Computed values

Compound	Symmetry	Case	Functional	Result
SnO1.738S0.262	P42/mnm	random alloy	HSE06	computed band gap with spin-orbit coupling 1.19 eV
D022 NbPd<sub>3</sub>	-	-	AM05	computed band gap 0.0 eV